Calculations on Hf3ZrPd2 [P4mm] with r²SCAN yield a cell volume of 116.8 Å³, a number of atoms in the cell of 6 and a volume per atom of 19.47 Å³.
With r²SCAN, we obtain for IrSi64 [P-43m] a cell volume V (Z = 1) of 1294 Å³ and a volume per atom of 19.90 Å³.
With r2SCAN+D3(BJ), we obtain for Sb2Te3 [P-3m1] a unit cell volume of 166.7 Å³ and a number of formula units Z of 1.
With MACE-MPA-0 (machine-learned potential), we obtain for MgGeNAs [P3m1] a unit cell volume of 72.82 Å³ and a number of formula units Z of 1.